First-principles data

| formula | space group | theory | result |
|---|---|---|---|
| MgAu2Sr2O2Se2 | I4/mmm, no. 139 | r2SCAN | unit cell volume 330.6 Å³; number of atoms in the cell 18 |
| ZrNiPt2 | P4/mmm | PBEsol | cell volume V 59.80 Å³; number of formula units Z 1 |
| SnSi3S8 | P-4 | PBEsol | cell volume V 277.2 Å³; number of atoms in the cell 12 |
| BaMgAsH | P3m1 | mBEEF | cell volume (Z = 1) 91.50 Å³ |
| PbMoF5 | Amm2 | r2SCAN | conventional cell volume 544.9 Å³; number of formula units Z 4; volume per atom 19.46 Å³ |
| β-ZrNI | - | MACE-MPA-0+D3(BJ) (machine-learned potential) | unit cell volume (hexagonal axes) 375.2 Å³; number of formula units Z 6; volume per atom 20.84 Å³ |
| Sn2Cu2Ni | P-6m2, no. 187 | PBEsol | conventional cell volume (5 atoms) 79.97 Å³ |
| TaScO4 | Pnc2, no. 30 | MACE-MPA-0 (machine-learned potential) | unit cell volume (12 atoms) 143.5 Å³ |
| HfLa3N2 | I4/mmm, no. 139 | PET-OMat-S (machine-learned potential) | cell volume 267.9 Å³; number of atoms in the cell 12 |
| Fe2Li6Na8O9 | P1, no. 1 | PBE+U | unit-cell volume 309.5 Å³; number of atoms in the cell 25 |
| Sn2TiS4Se2 | P-3m1, no. 164 | rVV10 | volume of the conventional unit cell (9 atoms) 211.5 Å³; volume per atom 23.50 Å³ |
| InSeCl | P3m1, no. 156 | rev-vdW-DF2 | unit cell volume (Z = 1) 80.29 Å³ |